Calculated properties

Q: What does r2SCAN with HSE06 band edges give for a Fe-for-Zn substitution (Fe_Zn) in SrZn2As2 [#164]?
A: The zero-phonon line (ZPL) for hole capture at q = -1 is 0.85 eV, the relaxation energy for hole capture in charge state -1 is 0.21 eV, the mean phonon energy Eph for capture of a hole by the -1 charge state is 20 meV, the lower limit on the Huang–Rhys factor for hole capture by a center of charge -1 is 10.1, the classical barrier for nonradiative hole capture in charge state -1 is 0.51 eV and the Eem (radiative h⁺ capture, initial charge -1) is 0.65 eV.

Q: What does r2SCAN with HSE06 band edges give for a Ni-for-Mg substitution (Ni_Mg) in olivine-type Mg2SiS4 [#62] (site 4a at 0 0 0)?
A: The zero-phonon line (ZPL) for hole capture at q = -1 is 3.24 eV, the relaxation energy for hole capture in charge state -1 is 0.35 eV, the mean phonon energy Eph for capture of a hole by the -1 charge state is 46 meV, the lower limit on the Huang–Rhys factor for hole capture by a center of charge -1 is 7.6, the classical barrier for nonradiative hole capture in charge state -1 is 6.08 eV and the Eem (radiative h⁺ capture, initial charge -1) is 2.90 eV.

Task: estimate the r2SCAN with HSE06 band edges result for Ti on Sn's site in Ba2TiSnO6 [Fm-3m] (remark: further charges may be stable).
Answer: zero-phonon line (ZPL) for hole capture at q = -1 3.71 eV, relaxation energy for hole capture in charge state -1 0.53 eV, mean phonon energy Eph for capture of a hole by the -1 charge state 76 meV, lower limit on the Huang–Rhys factor for hole capture by a center of charge -1 7.0, classical barrier for nonradiative hole capture in charge state -1 4.75 eV and Eem (radiative h⁺ capture, initial charge -1) 3.18 eV

Task: estimate the r2SCAN with HSE06 band edges result for a Ga interstitial (Ga_i) in calcium gallium sulfide [#70].
Answer: zero-phonon line (ZPL) for hole capture at q = -1 2.65 eV, relaxation energy for hole capture in charge state -1 0.52 eV, mean phonon energy Eph for capture of a hole by the -1 charge state 32 meV, lower limit on the Huang–Rhys factor for hole capture by a center of charge -1 16.4, classical barrier for nonradiative hole capture in charge state -1 2.19 eV and Eem (radiative h⁺ capture, initial charge -1) 2.14 eV

Q: What does r2SCAN with HSE06 band edges give for the H interstitial (H_i) in Th2Se5 [#60]?
A: The zero-phonon line for electron capture in charge state 0 is 0.84 eV and the Franck-Condon shift dFC for capture of an electron by a center of charge 0 is 0.90 eV.

Task: estimate the r2SCAN+rVV10 with HSE06 band edges result for a F-for-O substitution (F_O) in indium(III) formate [#173] (site 6c at 0.02 0.58 0.76).
Answer: zero-phonon line (ZPL) for hole capture at q = 0 3.82 eV, relaxation energy for hole capture in charge state 0 2.43 eV, mean phonon energy Eph for capture of a hole by the 0 charge state 82 meV, Eem (radiative h⁺ capture, initial charge 0) 1.40 eV and 300 K emission peak width (FWHM) for capture of a VBM hole by the 0 charge state 1.09 eV

Task: estimate the r2SCAN with HSE06 band edges result for a Li-for-Cd substitution (Li_Cd) in CdBeS2 [#33] (remark: further charges may be stable).
Answer: zero-phonon line for electron capture in charge state 0 3.14 eV, Franck-Condon shift dFC for capture of an electron by a center of charge 0 0.51 eV, ⟨ħω⟩ (e⁻ capture, initial q = 0) 44 meV, lower limit on the Huang–Rhys factor for electron capture by a center of charge 0 11.6, classical barrier for nonradiative electron capture in the 0 charge state 3.42 eV and PL band maximum ħω_max for radiative capture of a CBM electron in charge state 0 2.63 eV

Task: estimate the r2SCAN with HSE06 band edges result for a Bi interstitial (Bi_i) in α-bismuth sesquioxide [#14].
Answer: zero-phonon line (ZPL) for hole capture at q = +2 1.92 eV, relaxation energy for hole capture in charge state +2 0.72 eV, Eem (radiative h⁺ capture, initial charge +2) 1.21 eV and 300 K emission peak width (FWHM) for capture of a VBM hole by the +2 charge state 0.48 eV

Task: estimate the r2SCAN with HSE06 band edges result for interstitial Li in Ga(IO3)3 [P63] (remark: further charges may be stable).
Answer: zero-phonon line (ZPL) for hole capture at q = 0 3.54 eV, relaxation energy for hole capture in charge state 0 1.73 eV, mean phonon energy Eph for capture of a hole by the 0 charge state 47 meV, lower limit on the Huang–Rhys factor for hole capture by a center of charge 0 37.1, classical barrier for nonradiative hole capture in charge state 0 0.47 eV and Eem (radiative h⁺ capture, initial charge 0) 1.81 eV

Task: estimate the r2SCAN with HSE06 band edges result for a K-for-Ba substitution (K_Ba) in BaZn2(AsO4)2 [#14].
Answer: zero-phonon line for electron capture in charge state 0 3.71 eV, Franck-Condon shift dFC for capture of an electron by a center of charge 0 1.19 eV, ⟨ħω⟩ (e⁻ capture, initial q = 0) 59 meV, lower limit on the Huang–Rhys factor for electron capture by a center of charge 0 20.2, classical barrier for nonradiative electron capture in the 0 charge state 1.32 eV and PL band maximum ħω_max for radiative capture of a CBM electron in charge state 0 2.51 eV

Q: What does r2SCAN+rVV10 with HSE06 band edges give for an O-for-Sb substitution (O_Sb) in InAl3Sb4 [#215]?
A: The zero-phonon line for electron capture in charge state +1 is 0.91 eV, the Franck-Condon shift dFC for capture of an electron by a center of charge +1 is 0.41 eV, the ⟨ħω⟩ (e⁻ capture, initial q = +1) is 21 meV, the lower limit on the Huang–Rhys factor for electron capture by a center of charge +1 is 19.7, the classical barrier for nonradiative electron capture in the +1 charge state is 0.15 eV and the PL band maximum ħω_max for radiative capture of a CBM electron in charge state +1 is 0.50 eV.

Task: estimate the r2SCAN with HSE06 band edges result for a Ca interstitial (Ca_i) in cotunnite-type calcium dihydride.
Answer: zero-phonon line (ZPL) for hole capture at q = +1 2.92 eV, relaxation energy for hole capture in charge state +1 0.53 eV, mean phonon energy Eph for capture of a hole by the +1 charge state 70 meV, classical barrier for nonradiative hole capture in charge state +1 2.73 eV, Eem (radiative h⁺ capture, initial charge +1) 2.40 eV and 300 K emission peak width (FWHM) for capture of a VBM hole by the +1 charge state 0.48 eV

Q: What does r2SCAN with HSE06 band edges give for Nb on Sn's site in SnNb2O6 [C2/c] (remark: further charges may be stable)?
A: The zero-phonon line for electron capture in charge state +3 is 1.35 eV, the Franck-Condon shift dFC for capture of an electron by a center of charge +3 is 0.71 eV, the ⟨ħω⟩ (e⁻ capture, initial q = +3) is 55 meV, the lower limit on the Huang–Rhys factor for electron capture by a center of charge +3 is 12.9, the classical barrier for nonradiative electron capture in the +3 charge state is 0.15 eV and the PL band maximum ħω_max for radiative capture of a CBM electron in charge state +3 is 0.64 eV.

Q: What does r2SCAN with HSE06 band edges give for the Ag interstitial (Ag_i) in B-ditantalum pentoxide (remark: further charges may be stable)?
A: The zero-phonon line for electron capture in charge state +2 is 3.30 eV, the Franck-Condon shift dFC for capture of an electron by a center of charge +2 is 1.24 eV, the PL band maximum ħω_max for radiative capture of a CBM electron in charge state +2 is 2.06 eV and the PL FWHM (300 K, electron capture, initial charge +2) is 0.69 eV.

Q: What does r2SCAN with HSE06 band edges give for a F-for-O substitution (F_O) in SrCu2O4 [#88]?
A: The zero-phonon line (ZPL) for hole capture at q = 0 is 1.55 eV, the relaxation energy for hole capture in charge state 0 is 0.13 eV, the Eem (radiative h⁺ capture, initial charge 0) is 1.42 eV and the 300 K emission peak width (FWHM) for capture of a VBM hole by the 0 charge state is 0.20 eV.

Q: What does r2SCAN+rVV10 with HSE06 band edges give for the H interstitial (H_i) in (pentafluorophenyl)silver(I) [#63]?
A: The zero-phonon line (ZPL) for hole capture at q = -1 is 2.45 eV, the relaxation energy for hole capture in charge state -1 is 0.36 eV, the mean phonon energy Eph for capture of a hole by the -1 charge state is 100 meV, the classical barrier for nonradiative hole capture in charge state -1 is 3.02 eV, the Eem (radiative h⁺ capture, initial charge -1) is 2.09 eV and the 300 K emission peak width (FWHM) for capture of a VBM hole by the -1 charge state is 0.46 eV.

Task: estimate the r2SCAN with HSE06 band edges result for Si on the N site (Si_N) in SrSiN2 [#14] (site 4e at 0.28 0.73 0.12) (remark: further charges may be stable).
Answer: zero-phonon line for electron capture in charge state 0 2.21 eV, Franck-Condon shift dFC for capture of an electron by a center of charge 0 0.69 eV, ⟨ħω⟩ (e⁻ capture, initial q = 0) 61 meV, lower limit on the Huang–Rhys factor for electron capture by a center of charge 0 11.4 and PL band maximum ħω_max for radiative capture of a CBM electron in charge state 0 1.52 eV

Q: What does r2SCAN with HSE06 band edges give for a C vacancy defect (Vac_C) in ScAlCO [#186] (remark: further charges may be stable)?
A: The zero-phonon line (ZPL) for hole capture at q = +1 is 1.60 eV, the relaxation energy for hole capture in charge state +1 is 0.39 eV, the mean phonon energy Eph for capture of a hole by the +1 charge state is 70 meV, the lower limit on the Huang–Rhys factor for hole capture by a center of charge +1 is 5.6, the classical barrier for nonradiative hole capture in charge state +1 is 0.93 eV and the Eem (radiative h⁺ capture, initial charge +1) is 1.21 eV.

Q: What does r2SCAN with HSE06 band edges give for O vacancy in Ca4Nb2O9 [P21/c] (site 4e at 0.48 0.21 0.22) (remark: further charges may be stable)?
A: The zero-phonon line (ZPL) for hole capture at q = +1 is 3.81 eV.

Task: estimate the r2SCAN+rVV10 with HSE06 band edges result for an I-for-Te substitution (I_Te) in sulvanite Cu3NbTe4 [#215] (remark: further charges may be stable).
Answer: zero-phonon line (ZPL) for hole capture at q = 0 1.07 eV, relaxation energy for hole capture in charge state 0 0.08 eV, Eem (radiative h⁺ capture, initial charge 0) 0.99 eV and 300 K emission peak width (FWHM) for capture of a VBM hole by the 0 charge state 0.15 eV

Q: What does r2SCAN+rVV10 with HSE06 band edges give for O on Sb's site in wurtzite AlSb [P63mc] (remark: further charges may be stable)?
A: The zero-phonon line for electron capture in charge state +1 is 1.05 eV, the Franck-Condon shift dFC for capture of an electron by a center of charge +1 is 0.29 eV, the ⟨ħω⟩ (e⁻ capture, initial q = +1) is 18 meV, the lower limit on the Huang–Rhys factor for electron capture by a center of charge +1 is 15.5, the classical barrier for nonradiative electron capture in the +1 charge state is 0.50 eV and the PL band maximum ħω_max for radiative capture of a CBM electron in charge state +1 is 0.76 eV.

Task: estimate the r2SCAN with HSE06 band edges result for interstitial H in YWN3 [C2/c].
Answer: zero-phonon line (ZPL) for hole capture at q = 0 2.67 eV, relaxation energy for hole capture in charge state 0 0.37 eV, mean phonon energy Eph for capture of a hole by the 0 charge state 86 meV, lower limit on the Huang–Rhys factor for hole capture by a center of charge 0 4.3, classical barrier for nonradiative hole capture in charge state 0 3.59 eV and Eem (radiative h⁺ capture, initial charge 0) 2.30 eV

Q: What does DD-RSH-CAM give for interstitial Ar in 4H-SiC [P63mc]?
A: The zero-phonon line for electron capture in charge state +2 is 1.78 eV, the Franck-Condon shift dFC for capture of an electron by a center of charge +2 is 0.43 eV, the PL band maximum ħω_max for radiative capture of a CBM electron in charge state +2 is 1.35 eV and the PL FWHM (300 K, electron capture, initial charge +2) is 0.44 eV.

Task: estimate the r2SCAN with HSE06 band edges result for a F vacancy defect (Vac_F) in lanthanum carbonate fluoride [#189] (site 1a at 0 0 0) (remark: The perfect crystal gains by a distortion that a defect or a carrier set off in another calculation, so it is probably unstable at 0 K, and these numbers are for the undistorted form; From another starting structure this defect rearranged the whole cell, so a lower form exists, its energies are upper limits, and its levels may be wrong).
Answer: zero-phonon line (ZPL) for hole capture at q = 0 4.78 eV, relaxation energy for hole capture in charge state 0 1.29 eV, mean phonon energy Eph for capture of a hole by the 0 charge state 61 meV, lower limit on the Huang–Rhys factor for hole capture by a center of charge 0 21.2, classical barrier for nonradiative hole capture in charge state 0 2.37 eV and Eem (radiative h⁺ capture, initial charge 0) 3.50 eV